PbSi3C2Ge2 [Cmm2] was studied in PET-MAD-S 1.6 (machine-learned potential), where its conventional cell volume (16 atoms) equals 272.2 Å³. Within GGA-PBE, PtSi [P213] is found to have a conventional cell volume (8 atoms) of 122.1 Å³. hcp Sr [P63/mmc] was studied in r²SCAN, where its conventional cell volume equals 114.2 Å³, its number of atoms in the cell equals 2 and its volume per atom equals 57.11 Å³. Within r²SCAN, Mn3Ta2O8 [I41/a] is found to have a conventional cell volume (104 atoms) of 1237 Å³ and a volume per atom of 11.89 Å³. Within r2SCAN+rVV10, NiTa4Te4 [P4/mcc] is found to have a conventional cell volume of 522.2 Å³, a number of formula units Z of 2 and a volume per atom of 29.01 Å³. CaLaMnNbO6 [P21] was studied in r2SCAN+U, where its conventional cell volume (20 atoms) equals 256.4 Å³ and its volume per atom equals 12.82 Å³. RaAc2PdO5 [P4/mbm] was studied in r²SCAN, where its conventional cell volume (Z = 2) equals 307.6 Å³. Within r2SCAN+D4, Sb4Se3 [Pnma] is found to have a conventional cell volume of 940.0 Å³, a number of formula units Z of 4 and a volume per atom of 33.57 Å³. Within SevenNet-0 (machine-learned potential), Rh8Co [I4/mmm] (remark: not the ground state) is found to have a conventional cell volume of 250.0 Å³ and a number of formula units Z of 2. Within r²SCAN, Ag2SbS3 [Imm2] is found to have a conventional cell volume of 285.7 Å³ and a number of formula units Z of 2. Sr8Ca [I4/mmm] was studied in GGA-PBEsol, where its conventional cell volume equals 909.6 Å³ and its number of atoms in the cell equals 18. Within r²SCAN, ordered Ta0.5Nb0.5C [P-6m2] is found to have a conventional cell volume of 44.69 Å³ and a number of atoms in the cell of 4. Hf3Os2Sb2 [I4/mmm] was studied in r²SCAN, where its conventional cell volume equals 304.1 Å³ and its number of atoms in the cell equals 14. Pb6SSe2Te3 [C2/m] was studied in PET-MAD-S 1.6 (machine-learned potential), where its conventional cell volume (24 atoms) equals 763.6 Å³ and its volume per atom equals 31.82 Å³. CsAuH2 [P4/mmm] was studied in r²SCAN, where its conventional cell volume equals 93.76 Å³ and its number of formula units Z equals 1. LaIrIn5 [P4/mmm] was studied in r²SCAN, where its conventional cell volume (Z = 1) equals 169.6 Å³ and its volume per atom equals 24.23 Å³. Within HSE, Mg6S5Se [C222] is found to have a conventional cell volume (Z = 2) of 558.6 Å³. Te [Pm-3m] was studied in rSCAN, where its conventional cell volume equals 32.31 Å³, its number of atoms in the cell equals 1 and its volume per atom equals 32.31 Å³. Mg2TiO3(TeO3) [R-3] was studied in r2SCAN+rVV10, where its conventional cell volume (hexagonal axes) equals 742.2 Å³ and its number of formula units Z equals 6. Within GFN1-xTB (tight binding), Zr2SSe3 [Pmm2] (remark: doubtful: it relaxed to a cell whose proportions differ from the given one's by over 8%) is found to have a conventional cell volume of 277.5 Å³, a number of formula units Z of 2 and a volume per atom of 23.12 Å³. Within r2SCAN+U, TlIn2NpI6 [R3] is found to have a conventional cell volume (hexagonal axes, 30 atoms) of 1443 Å³. Within PET-OMat-S (machine-learned potential), β-NbNO is found to have a conventional cell volume (12 atoms) of 133.4 Å³ and a volume per atom of 11.12 Å³. CsRbLa2O4 [P-6m2] was studied in MACE-MPA-0 (machine-learned potential), where its conventional cell volume equals 167.3 Å³ and its number of formula units Z equals 1. RuCuAl2 [P4/mmm] was studied in GGA-PBE, where its conventional cell volume equals 54.08 Å³, its number of formula units Z equals 1 and its volume per atom equals 13.52 Å³. Within GGA-PBEsol, NiRu [P4/mmm] is found to have a conventional cell volume of 23.84 Å³ and a number of formula units Z of 1. Ta2NbC3 [I4/mmm] was studied in PET-OMat-S (machine-learned potential), where its conventional cell volume equals 135.6 Å³ and its number of formula units Z equals 2. Within r2SCAN+rVV10, Nb4C3Bi2 [P-3m1] is found to have a conventional cell volume of 146.7 Å³ and a number of atoms in the cell of 9. KSc2F7 [Cmmm] was studied in r²SCAN, where its conventional cell volume (20 atoms) equals 279.3 Å³. Within SOGGA, ordered Si0.25Ge0.75 [R-3m] is found to have a conventional cell volume (hexagonal axes) of 522.6 Å³ and a number of atoms in the cell of 24. Rb2CdPb [Cmcm] was studied in r²SCAN, where its conventional cell volume equals 687.8 Å³ and its number of formula units Z equals 4. Within r²SCAN, 3R-CuInO2 is found to have a conventional cell volume (hexagonal axes, 12 atoms) of 165.2 Å³. Within r2SCAN+rVV10, Cs3CeAc3Te8 [R-3m] is found to have a conventional cell volume (hexagonal axes, 45 atoms) of 2130 Å³.